HSE12s run on LaFeSi3 [I4mm] finished: volume of the conventional unit cell = 165.6 Å³, number of atoms in the cell = 10, volume per atom = 16.56 Å³